Simulation summary

Pt3Ti3GeSi2 (Imm2)
functional: DFT (PBEsol)
remark: doubtful
static permittivity: 23.4

α-VO5S
functional: r²SCAN+U+rVV10 and HSE06
static permittivity: 6.9